Crystal	Symmetry	Theory	Total magnetic moment per formula unit [μB]
tavorite lithium iron hydroxyphosphate	-	r²SCAN+U	0.00
Gd2FeOsB4	P21/m	r2SCAN	12.15
As4 Co1 Cu1 Fe4	I4̄, #82	r2SCAN	12.22
Co2 Si1 Zn1	Fm3̄m, #225	r2SCAN	0.00